DFT results

compound & symmetry & method & result \\
\hline
La2AuO4 & #139 & r²SCAN & O 2p orbital occupancy per atom 4.8; normalized first moment of the occupied O 2p projected density of states about EF -3.21 eV \\
Cs4(HSeO4)2(H3AsO4)(SeO4) & #4 & r²SCAN & As 4p orbital occupancy per atom 1.3; arsenic 4p band centre (filled states only, valence band top at zero) -5.21 eV; Se 4p orbital occupancy per atom 1.5; selenium 4p band centre (filled states only, valence band top at zero) -4.91 eV; O 2p orbital occupancy per atom 4.9; oxygen 2p band centre (filled states only, valence band top at zero) -2.20 eV \\
Y3Au4 & #148 & r²SCAN & Y 4d orbital occupancy per atom 2.1; normalized first moment of the occupied Y 4d projected density of states about EF -2.71 eV; Au 5d orbital occupancy per atom 9.6; normalized first moment of the occupied Au 5d projected density of states about EF -5.02 eV \\
PaTc2Ga & P4/mmm & r²SCAN & Pa 6d orbital occupancy per atom 3.3; normalized first moment of the occupied Pa 6d projected density of states about EF -3.00 eV; Pa 5f orbital occupancy per atom 1.8; normalized first moment of the occupied Pa 5f projected density of states about EF -1.41 eV; Tc 4d orbital occupancy per atom 6.1; normalized first moment of the occupied Tc 4d projected density of states about EF -1.98 eV \\
Np2AsON & #156 & r²SCAN & As 4p orbital occupancy per atom 3.5; normalized first moment of the occupied As 4p projected density of states about EF -1.92 eV; O 2p orbital occupancy per atom 4.6; normalized first moment of the occupied O 2p projected density of states about EF -5.24 eV; N 2p orbital occupancy per atom 3.7; normalized first moment of the occupied N 2p projected density of states about EF -3.29 eV \\
Sc3Rh2In & P4/mmm & r²SCAN & In 5p orbital occupancy per atom 2.5; normalized first moment of the occupied In 5p projected density of states about EF -2.60 eV \\
cesium plutonyl chloride & #12 & r2SCAN+U & Cs 5p orbital occupancy per atom 6.0; cesium 5p band centre (filled states only, valence band top at zero) -6.00 eV; Pu 6d orbital occupancy per atom 1.7; plutonium 6d band centre (filled states only, valence band top at zero) -2.98 eV; Pu 5f orbital occupancy per atom 4.9; plutonium 5f band centre (filled states only, valence band top at zero) -2.01 eV \\
RhPd2Ag & #166 & r²SCAN & Rh 4d orbital occupancy per atom 8.1; normalized first moment of the occupied Rh 4d projected density of states about EF -2.53 eV; Pd 4d orbital occupancy per atom 9.3; normalized first moment of the occupied Pd 4d projected density of states about EF -2.61 eV; Ag 4d orbital occupancy per atom 9.8; normalized first moment of the occupied Ag 4d projected density of states about EF -4.54 eV \\
Ba3CaBi6Se13 & P21/m & r2SCAN+rVV10 & Ba 5p orbital occupancy per atom 6.0; barium 5p band centre (filled states only, valence band top at zero) -12.63 eV; Bi 6s orbital occupancy per atom 2.0; bismuth 6s band centre (filled states only, valence band top at zero) -10.35 eV; Bi 6p orbital occupancy per atom 2.3; Se 4p orbital occupancy per atom 4.8 \\
Mn2FeGeC & #12 & r²SCAN & Ge 4p orbital occupancy per atom 3.3; normalized first moment of the occupied Ge 4p projected density of states about EF -3.89 eV; C 2p orbital occupancy per atom 3.6; normalized first moment of the occupied C 2p projected density of states about EF -5.01 eV \\
Zr3CoGa5 & #189 & r²SCAN & Zr 4d orbital occupancy per atom 3.1; normalized first moment of the occupied Zr 4d projected density of states about EF -2.53 eV; Co 3d orbital occupancy per atom 7.9; normalized first moment of the occupied Co 3d projected density of states about EF -2.10 eV; Ga 4s orbital occupancy per atom 1.0; normalized first moment of the occupied Ga 4s projected density of states about EF -7.58 eV \\
TiGe & #62 & r²SCAN & Ti 3d orbital occupancy per atom 3.0; normalized first moment of the occupied Ti 3d projected density of states about EF -1.97 eV; Ge 4s orbital occupancy per atom 1.3; normalized first moment of the occupied Ge 4s projected density of states about EF -9.58 eV; Ge 4p orbital occupancy per atom 3.0; normalized first moment of the occupied Ge 4p projected density of states about EF -3.84 eV \\
Ra4ScWReO12 & #160 & r²SCAN & Sc 3d orbital occupancy per atom 1.2; scandium 3d band centre (filled states only, valence band top at zero) -2.17 eV; W 5d orbital occupancy per atom 3.1; tungsten 5d band centre (filled states only, valence band top at zero) -3.69 eV; Re 5d orbital occupancy per atom 3.8; rhenium 5d band centre (filled states only, valence band top at zero) -4.85 eV \\
LiLa2Pt4Si3 & P-4m2 & r²SCAN & La 5d orbital occupancy per atom 2.2; normalized first moment of the occupied La 5d projected density of states about EF -2.86 eV; La 4f orbital occupancy per atom 0.2; normalized first moment of the occupied La 4f projected density of states about EF -2.31 eV; Pt 5d orbital occupancy per atom 9.0; normalized first moment of the occupied Pt 5d projected density of states about EF -3.91 eV \\
GdMgPt & P-62m & r²SCAN & Gd 5d orbital occupancy per atom 2.3; normalized first moment of the occupied Gd 5d projected density of states about EF -2.52 eV; Gd 4f orbital occupancy per atom 7.0; normalized first moment of the occupied Gd 4f projected density of states about EF -5.53 eV; Pt 5d orbital occupancy per atom 9.2; normalized first moment of the occupied Pt 5d projected density of states about EF -3.53 eV \\
VCo2Ni5 & #42 & r²SCAN & V 3d orbital occupancy per atom 3.9; normalized first moment of the occupied V 3d projected density of states about EF -2.70 eV; Co 3d orbital occupancy per atom 7.7; normalized first moment of the occupied Co 3d projected density of states about EF -2.94 eV; Ni 3d orbital occupancy per atom 8.8; normalized first moment of the occupied Ni 3d projected density of states about EF -2.39 eV \\